TaPd7 (No. 139) was studied in GFN1-xTB (tight binding), where its lowest optical phonon frequency at Γ (imaginary shown as negative) equals 76.57 1/cm.